{"compound": "Cu(IO3)2", "space_group": "P21", "method": "r2SCAN+U", "unit cell volume (Z = 2) [Å³]": 264.4}
{"compound": "NiTi₂B₂", "space_group": "Cmmm, No. 65", "method": "SevenNet-0 (machine-learned potential)", "unit cell volume (10 atoms) [Å³]": 105.6, "volume per atom [Å³]": 10.56}
{"compound": "InZn₂Zr₃", "space_group": "P4/mmm, No. 123", "method": "DFT (r2SCAN)", "unit cell volume [Å³]": 117.1, "number of atoms in the cell": 6}
{"compound": "BaPbOS", "space_group": "R3m", "method": "SevenNet-l3i5+D3(BJ) (machine-learned potential)", "unit cell volume (hexagonal axes) [Å³]": 293.5, "number of atoms in the cell": 12, "volume per atom [Å³]": 24.46}
{"compound": "NaCuHgGeS4", "space_group": "C2", "method": "hybrid DFT (HSE06)", "unit cell volume [Å³]": 359.0, "number of formula units Z": 2}
{"compound": "Mn₂CaO₄ marokite", "method": "DFT-PBE", "unit cell volume [Å³]": 315.3, "number of formula units Z": 4, "volume per atom [Å³]": 11.26}
{"compound": "BiPbPt", "space_group": "F4̄3m, No. 216", "method": "r2SCAN+rVV10", "unit cell volume [Å³]": 307.3, "number of atoms in the cell": 12, "volume per atom [Å³]": 25.61}
{"compound": "Pb2SeTe", "space_group": "P3m1", "method": "DFT-PBEsol", "unit cell volume [Å³]": 154.0, "number of formula units Z": 1}